{"compound": "Ca₂O₇SrTi₂", "space_group": "No. 139", "method": "r2SCAN meta-GGA", "ratio of bulk to shear moduli (K/G)": 1.66, "compressional wave velocity [km s⁻¹]": 8.37, "shear-wave speed cs [km s⁻¹]": 4.84, "Debye sound velocity vD [km s⁻¹]": 5.37, "T_Debye [K]": 694, "κph,min [W m⁻¹ K⁻¹]": 1.9}
{"compound": "Mg₃Pd₂RuSn₃", "space_group": "No. 189", "method": "r2SCAN meta-GGA", "remark": "metallic, and in good metals electrons carry most of the heat", "ratio of bulk to shear moduli (K/G)": 2.76, "compressional wave velocity [km s⁻¹]": 4.46, "shear-wave speed cs [km s⁻¹]": 2.20, "Debye sound velocity vD [km s⁻¹]": 2.47, "T_Debye [K]": 278, "κph,min [W m⁻¹ K⁻¹]": 0.70}
{"compound": "AlSe₂TeY₄", "space_group": "No. 10", "method": "r²SCAN+rVV10", "remark": "metallic, and in good metals electrons carry most of the heat", "ratio of bulk to shear moduli (K/G)": 1.78, "compressional wave velocity [km s⁻¹]": 4.73, "shear-wave speed cs [km s⁻¹]": 2.68, "Debye sound velocity vD [km s⁻¹]": 2.98, "T_Debye [K]": 300, "κph,min [W m⁻¹ K⁻¹]": 0.64}
{"compound": "lanthanum tetraboride", "space_group": "No. 127", "method": "r2SCAN meta-GGA", "remark": "metallic, and in good metals electrons carry most of the heat", "ratio of bulk to shear moduli (K/G)": 1.08, "compressional wave velocity [km s⁻¹]": 8.48, "shear-wave speed cs [km s⁻¹]": 5.46, "Debye sound velocity vD [km s⁻¹]": 6.00, "T_Debye [K]": 797, "κph,min [W m⁻¹ K⁻¹]": 2.2}